Crystal, Space group, Case, Method, Result
Hf4Ni3Ir, Pmm2, -, r2SCAN, width of hyperbolic range 0.00 eV; mean interband ε2 from 800 to 2500 nm 45
CaTi(BO3)2, R-3, at 600 K, r2SCAN, lattice thermal conductivity (a) 5.3 W/(m K); lattice thermal conductivity (b) 5.3 W/(m K); lattice thermal conductivity (c) 3.1 W/(m K)
K3InSb2, Ibam, -, r2SCAN+rVV10, electron density of states mass 1.0 m_e; effective density of conduction states at 300 K 2.6e+19 per cm³; distance to the next conduction band 0.46 eV; hole mass 3.0 m_e; hole density of states mass 7.9 m_e; effective density of valence states at 300 K 5.6e+20 per cm³
tetragonal Nb7B2, P4/m, -, r2SCAN, volume 15 Å³/atom